Computed values

trigonal Ag2GaAlO4 (space group P-3m1, trigonal) by a thermal average over PBEsol's bands (fitted to HSE06's) → conductivity effective mass of holes from the HSE06 band structure 2.064 mₑ